Ag2CdCl6 (P21/c) was studied in r2SCAN+rVV10, where its enthalpy of formation equals -0.84 eV/atom. ordered Hf0.5Ti1.5P (I4mm) was studied in HSE06, where its enthalpy of formation equals -1.18 eV/atom. Sn13O10F6 (C2/c) was studied in r2SCAN, where its enthalpy of formation equals -1.64 eV/atom. Within r2SCAN+rVV10, Ca2LaBi5 (I4/mmm) is found to have an enthalpy of formation of -0.73 eV/atom. K2BeGeCl6 (R3) was studied in MS-B86bl, where its enthalpy of formation equals -1.46 eV/atom. Within BLYP, BaLu2O2 (I4/mmm) (remark: doubtful: it includes the strain energy of another functional's geometry) is found to have an enthalpy of formation of -2.39 eV/atom. Within r2SCAN+U+rVV10, CdMn2WO6 (R3) is found to have an enthalpy of formation of -1.99 eV/atom. GaAl6N4As3 (R3m) was studied in vdW-DF-C09 (remark: doubtful: it includes the strain energy of another functional's geometry), where its enthalpy of formation equals -0.67 eV/atom. Within r2SCAN, Mg2NiCuGe2 (Ibam) is found to have an enthalpy of formation of -0.26 eV/atom. Within PBEsol, Zn2In (Pmmn) is found to have an enthalpy of formation of 0.13 eV/atom. Within r2SCAN+rVV10, ordered Cd0.75Zn0.25Te (P-43m) is found to have an enthalpy of formation of -0.51 eV/atom. Within r2SCAN+rVV10, MgN2Cl2 (C2/m) is found to have an enthalpy of formation of -1.35 eV/atom.